Task: estimate the r²SCAN result for B2 SrCd.
Answer: unit cell volume (2 atoms) 65.95 Å³